Simulation summary

AgPd2Mn in P4/mmm, No. 123
functional: DFT (r2SCAN)
Mn 3d electron count per atom (filled states): 5.4
band center ε_3d − EF of occupied Mn states: -3.09 eV
Pd 4d electron count per atom (filled states): 9.5
band center ε_4d − EF of occupied Pd states: -2.49 eV
Ag 4d electron count per atom (filled states): 9.8
band center ε_4d − EF of occupied Ag states: -4.65 eV

Sn4Ga3AgSr2 in P-4m2, No. 115
functional: DFT (r2SCAN)
Sn 5s electron count per atom (filled states): 1.4
band center ε_5s − EF of occupied Sn states: -7.45 eV
Sn 5p electron count per atom (filled states): 2.9
band center ε_5p − EF of occupied Sn states: -3.05 eV

V5MgO12 in P1, No. 1
functional: r2SCAN+U
V 3d electron count per atom (filled states): 2.9
barycentre of the filled part of the V 3d band referenced to the valence band edge Ev: -4.28 eV
O 2p electron count per atom (filled states): 4.8
barycentre of the filled part of the O 2p band referenced to the valence band edge Ev: -4.10 eV

Y4Rh3Ga16 in P4/mmm
functional: DFT (r2SCAN)
Y 4d electron count per atom (filled states): 2.3
band center ε_4d − EF of occupied Y states: -2.81 eV
Rh 4d electron count per atom (filled states): 8.3
band center ε_4d − EF of occupied Rh states: -3.05 eV
Ga 4s electron count per atom (filled states): 1.0
band center ε_4s − EF of occupied Ga states: -6.64 eV

Pt2BaAs2 in C2/m, No. 12
functional: DFT (r2SCAN)
Ba 5p electron count per atom (filled states): 6.0
band center ε_5p − EF of occupied Ba states: -13.88 eV
Pt 5d electron count per atom (filled states): 9.0
band center ε_5d − EF of occupied Pt states: -3.46 eV
As 4s electron count per atom (filled states): 1.8
band center ε_4s − EF of occupied As states: -11.19 eV

RhCdCsBr6 in P312, No. 149
functional: r2SCAN+rVV10
Br 4p electron count per atom (filled states): 5.4
barycentre of the filled part of the Br 4p band referenced to the valence band edge Ev: -1.97 eV

Mo2CrSi in P42/mmc
functional: DFT (r2SCAN)
Mo 4d electron count per atom (filled states): 5.4
band center ε_4d − EF of occupied Mo states: -3.06 eV
Cr 3d electron count per atom (filled states): 5.1
band center ε_3d − EF of occupied Cr states: -2.39 eV
Si 3p electron count per atom (filled states): 2.9
band center ε_3p − EF of occupied Si states: -4.30 eV

InCdPSe in R3m, No. 160
functional: r2SCAN+rVV10
Cd 4d electron count per atom (filled states): 10
barycentre of the filled part of the Cd 4d band referenced to the valence band edge Ev: -8.07 eV
In 5s electron count per atom (filled states): 1.0
barycentre of the filled part of the In 5s band referenced to the valence band edge Ev: -5.91 eV
In 5p electron count per atom (filled states): 1.7
P 3p electron count per atom (filled states): 4.0

TaCsPS6 in P21/c, No. 14
functional: r2SCAN+rVV10
Cs 5p electron count per atom (filled states): 6.0
barycentre of the filled part of the Cs 5p band referenced to the valence band edge Ev: -7.68 eV
Ta 5d electron count per atom (filled states): 3.6
P 3p electron count per atom (filled states): 2.8
S 3p electron count per atom (filled states): 4.5
barycentre of the filled part of the S 3p band referenced to the valence band edge Ev: -2.53 eV

La7Ca2 in P-31m, No. 162
functional: DFT (r2SCAN)
La 5d electron count per atom (filled states): 2.4
band center ε_5d − EF of occupied La states: -0.87 eV
La 4f electron count per atom (filled states): 0.1
band center ε_4f − EF of occupied La states: -0.65 eV

C18H17ClFNOS in P21, No. 4
functional: r2SCAN+rVV10
F 2p electron count per atom (filled states): 5.2
barycentre of the filled part of the F 2p band referenced to the valence band edge Ev: -6.76 eV

Sc2AsTe in R3m
functional: DFT (r2SCAN)
Te 5s electron count per atom (filled states): 1.7
band center ε_5s − EF of occupied Te states: -12.08 eV
Te 5p electron count per atom (filled states): 4.7
band center ε_5p − EF of occupied Te states: -3.70 eV

GaInAg4Li2 in P4/mmm, No. 123
functional: DFT (r2SCAN)
Ag 4d electron count per atom (filled states): 9.8
band center ε_4d − EF of occupied Ag states: -5.16 eV
In 5s electron count per atom (filled states): 1.4
band center ε_5s − EF of occupied In states: -5.95 eV
In 5p electron count per atom (filled states): 2.8
band center ε_5p − EF of occupied In states: -2.61 eV

BiInAu4 in F-43m, No. 216
functional: DFT (r2SCAN)
Bi 6s electron count per atom (filled states): 1.9
band center ε_6s − EF of occupied Bi states: -10.69 eV
Bi 6p electron count per atom (filled states): 3.1
band center ε_6p − EF of occupied Bi states: -3.24 eV

Mn2LaGeC in Cmcm, No. 63
functional: DFT (r2SCAN)
La 5d electron count per atom (filled states): 2.2
La 4f electron count per atom (filled states): 0.2
band center ε_4f − EF of occupied La states: -1.66 eV
Mn 3d electron count per atom (filled states): 5.6
band center ε_3d − EF of occupied Mn states: -2.68 eV
Ge 4s electron count per atom (filled states): 1.5

Pt15Pd4Ru in P4/mmm, No. 123
functional: DFT (r2SCAN)
Ru 4d electron count per atom (filled states): 7.0
band center ε_4d − EF of occupied Ru states: -3.21 eV
Pd 4d electron count per atom (filled states): 9.2
band center ε_4d − EF of occupied Pd states: -2.84 eV
Pt 5d electron count per atom (filled states): 8.9
band center ε_5d − EF of occupied Pt states: -3.39 eV

Zr6BP2 in P-62m, No. 189
functional: DFT (r2SCAN)
Zr 4d electron count per atom (filled states): 3.1
band center ε_4d − EF of occupied Zr states: -1.90 eV
B 2p electron count per atom (filled states): 2.6
band center ε_2p − EF of occupied B states: -2.28 eV
P 3p electron count per atom (filled states): 3.8
band center ε_3p − EF of occupied P states: -3.97 eV

Pd6Fe2Ge in Fmmm, No. 69
functional: DFT (r2SCAN)
Fe 3d electron count per atom (filled states): 6.4
band center ε_3d − EF of occupied Fe states: -3.99 eV
Pd 4d electron count per atom (filled states): 9.3
band center ε_4d − EF of occupied Pd states: -3.18 eV
Ge 4s electron count per atom (filled states): 1.4
band center ε_4s − EF of occupied Ge states: -9.61 eV

U2ScNa3Te6 in C2/m, No. 12
functional: r2SCAN+rVV10
Sc 3d electron count per atom (filled states): 1.6
barycentre of the filled part of the Sc 3d band referenced to the valence band edge Ev: -2.78 eV
U 6d electron count per atom (filled states): 2.1
U 5f electron count per atom (filled states): 3.2
barycentre of the filled part of the U 5f band referenced to the valence band edge Ev: -0.26 eV
Te 5s electron count per atom (filled states): 1.7

InPd4Mg2Sb in R-3m, No. 166
functional: DFT (r2SCAN)
Sb 5s electron count per atom (filled states): 1.6
band center ε_5s − EF of occupied Sb states: -10.32 eV
Sb 5p electron count per atom (filled states): 3.8
band center ε_5p − EF of occupied Sb states: -4.25 eV

Pd5MgSc2 in Pbam, No. 55
functional: DFT (r2SCAN)
Sc 3d electron count per atom (filled states): 1.7
band center ε_3d − EF of occupied Sc states: -3.35 eV
Pd 4d electron count per atom (filled states): 9.4
band center ε_4d − EF of occupied Pd states: -3.84 eV

Al2Cu2Ni3 in C2/m, No. 12
functional: DFT (r2SCAN)
Ni 3d electron count per atom (filled states): 8.9
band center ε_3d − EF of occupied Ni states: -1.83 eV
Cu 3d electron count per atom (filled states): 9.7
band center ε_3d − EF of occupied Cu states: -3.45 eV
Al 3p electron count per atom (filled states): 2.6
band center ε_3p − EF of occupied Al states: -4.14 eV

Cs3YbBr6 in P42/m
functional: r2SCAN+rVV10
Cs 5p electron count per atom (filled states): 6.0
barycentre of the filled part of the Cs 5p band referenced to the valence band edge Ev: -6.50 eV
Yb 5d electron count per atom (filled states): 1.9
Yb 4f electron count per atom (filled states): 13.2
barycentre of the filled part of the Yb 4f band referenced to the valence band edge Ev: -1.53 eV
Br 4p electron count per atom (filled states): 5.5

RuCdRa2O6 in Fm-3m, No. 225
functional: DFT (r2SCAN)
Cd 4d electron count per atom (filled states): 9.9
band center ε_4d − EF of occupied Cd states: -7.35 eV
Ru 4d electron count per atom (filled states): 5.4
band center ε_4d − EF of occupied Ru states: -4.66 eV
O 2p electron count per atom (filled states): 5.1
band center ε_2p − EF of occupied O states: -2.56 eV